When Ba2GeSiN4 (I-4) is calculated with r2SCAN+D3(BJ), the volume of the unit cell is 238.7 Å³, the number of formula units Z is 2 and the volume per atom is 14.92 Å³.
We ran PET-MAD-S 1.6 (machine-learned potential) on hexagonal ordered Li₃P₀.₅As₀.₅ (P6̄m2, #187) and found that its volume of the unit cell (8 atoms) is 122.4 Å³.
When monoclinic AlGa₃P₂As₂ (Cm, #8) is calculated with MACE-MPA-0 (machine-learned potential), the volume of the unit cell (16 atoms) is 354.4 Å³ and the volume per atom is 22.15 Å³.
We ran r2SCAN+U+rVV10 on TiO(SO3) (P212121) and found that its volume of the unit cell is 296.6 Å³ and its number of formula units Z is 4.
When monoclinic Cu₂CdGeSeS₃ (Cm, #8) is calculated with DFT-HSE06, the volume of the unit cell (16 atoms) is 334.1 Å³ and the volume per atom is 20.88 Å³.
When trigonal Zr₉CoPd₉Pb₈Bi (P31m, #157) is calculated with DFT-r2SCAN, the volume of the unit cell (28 atoms) is 607.3 Å³ and the volume per atom is 21.69 Å³.
When orthorhombic Ba₂Sc₂S₅ (Ima2, #46) is calculated with r2SCAN+rVV10, the volume of the unit cell (Z = 4) is 979.2 Å³.
We ran DFT-PBEsol on orthorhombic BaPdSb₂ (Cmcm, #63) and found that its volume of the unit cell is 438.5 Å³ and its number of formula units Z is 4.
When GaH3 (Fd-3m) is calculated with AM05, the volume of the unit cell is 806.3 Å³, the number of atoms in the cell is 64 and the volume per atom is 12.60 Å³.
When triclinic Cu₂VO₃ (P1̄, #2) is calculated with r2SCAN+U, the volume of the unit cell (24 atoms) is 269.8 Å³ and the volume per atom is 11.24 Å³.
When monoclinic Cs₂LiBiO₄ (P2₁/m, #11) is calculated with DFT-r2SCAN, the volume of the unit cell is 355.4 Å³ and the number of formula units Z is 2.
When tetragonal Fe₁₁Mo₆O₃₂ (P4̄2m, #111) is calculated with r2SCAN+U, the volume of the unit cell (Z = 1) is 564.5 Å³ and the volume per atom is 11.52 Å³.
When InAsS4 (I-4) is calculated with PET-MAD-S 1.6+D3(BJ) (machine-learned potential), the volume of the unit cell (Z = 2) is 306.0 Å³.
When orthorhombic ZrSi₂ (Cmcm, #63) is calculated with DFT-HSE06, the volume of the unit cell (Z = 4) is 198.5 Å³.
We ran DFT-r2SCAN on L12 TiPd3 (Pm-3m) and found that its volume of the unit cell (4 atoms) is 59.00 Å³.
When monoclinic Hf₂VCN₂ (Cm, #8) is calculated with DFT-r2SCAN, the volume of the unit cell (12 atoms) is 134.9 Å³.
We ran r2SCAN+rVV10 on monoclinic YHfSnN₃ (P2₁/m, #11) and found that its volume of the unit cell is 195.1 Å³, its number of atoms in the cell is 12 and its volume per atom is 16.26 Å³.
When monoclinic MnGeSe₃ (P2₁/m, #11) is calculated with r2SCAN+rVV10, the volume of the unit cell is 217.7 Å³ and the number of atoms in the cell is 10.
When triclinic C₁₃H₁₅NO₄ (P1̄, #2) is calculated with r2SCAN+rVV10, the volume of the unit cell (Z = 2) is 583.4 Å³ and the volume per atom is 8.840 Å³.
When bcc Co is calculated with DFT-PBE, the volume of the unit cell (2 atoms) is 22.07 Å³.
When tetragonal CdZn₃O₄ (P4̄m2, #115) is calculated with DFT (LDA), the volume of the unit cell is 97.21 Å³ and the number of formula units Z is 1.
We ran DFT (LDA) on monoclinic Mg₂GaGe (C2, #5) and found that its volume of the unit cell is 155.5 Å³ and its number of atoms in the cell is 8.
When Mn5GeB2 (I4/mcm) is calculated with DFT-r2SCAN, the volume of the unit cell (32 atoms) is 344.6 Å³ and the volume per atom is 10.77 Å³.
When triclinic Ca₂AlCrF₁₀ (P1̄, #2) is calculated with DFT-HSE06, the volume of the unit cell (14 atoms) is 193.1 Å³.
When cubic Pb₂FeH₆ (Fm3̄m, #225) is calculated with PET-OMat-S (machine-learned potential), the volume of the unit cell (Z = 4) is 410.1 Å³ and the volume per atom is 11.39 Å³.
We ran MACE-MPA-0 (machine-learned potential) on monoclinic NaInAs (C2/m, #12) and found that its volume of the unit cell is 335.5 Å³ and its number of formula units Z is 4.
We ran PBEsol+D3 on RbCsGaF5 (Pmmm) and found that its volume of the unit cell (8 atoms) is 158.3 Å³ and its volume per atom is 19.78 Å³.
When trigonal MgSb₂Te₂ (P3̄m1, #164) is calculated with r2SCAN+rVV10, the volume of the unit cell is 446.7 Å³ and the number of atoms in the cell is 15.
When cubic InScCu₄ (F4̄3m, #216) is calculated with DFT-PBEsol, the volume of the unit cell is 339.1 Å³ and the number of formula units Z is 4.
We ran DFT-r2SCAN on orthorhombic Y₂O₃ (Pbca, #61) and found that its volume of the unit cell (40 atoms) is 572.0 Å³ and its volume per atom is 14.30 Å³.
When rock-salt ThC (Fm-3m) is calculated with DFT-HSE06, the volume of the unit cell (8 atoms) is 153.8 Å³ and the volume per atom is 19.23 Å³.
We ran Stillinger-Weber (force field) on trigonal HgS (P3m1, #156) and found that its volume of the unit cell is 703.5 Å³ and its number of formula units Z is 14.